Computed values

* zinc blende copper(I) bromide: r2SCANh cell volume V 182.3 Å³, number of formula units Z 4
* GdLaO2 (R-3m): DFT-PBEsol volume of the unit cell (hexagonal axes, Z = 3) 183.7 Å³, volume per atom 15.31 Å³
* Ti2TaNbO8 (C222): MACE-MPA-0 (machine-learned potential) volume of the conventional unit cell 299.9 Å³, number of formula units Z 2
* tetragonal InNbTa2 (No. 123): vdW-DF-cx conventional cell volume 74.08 Å³, number of formula units Z 1
* orthorhombic AgPd (No. 51): DFT-PBEsol unit cell volume 62.21 Å³, number of formula units Z 2, volume per atom 15.55 Å³
* tetragonal Al2GaScN4 (No. 123): DFT-r2SCAN volume of the conventional unit cell 75.77 Å³, number of atoms in the cell 8
* orthorhombic Mg2OS (No. 59): SevenNet-0 (machine-learned potential) cell volume V (8 atoms) 116.3 Å³, volume per atom 14.54 Å³
* tetragonal Ru9Ta16Ba (No. 129): DFT-r2SCAN unit-cell volume 955.2 Å³, number of atoms in the cell 52, volume per atom 18.37 Å³
* orthorhombic HgCu2SiTe4 (No. 40): DFT-r2SCAN unit cell volume (Z = 4) 899.9 Å³
* YScAl2N4 (Pmmm): DFT-PBEsol unit cell volume 87.27 Å³, number of atoms in the cell 8, volume per atom 10.91 Å³
* rhombohedral GeC (germanium carbide) (No. 166): SCAN+rVV10 conventional cell volume (hexagonal axes, 12 atoms) 146.7 Å³, volume per atom 12.23 Å³
* hexagonal FeZr6TeS (No. 174): DFT-r2SCAN cell volume V 177.5 Å³, number of atoms in the cell 9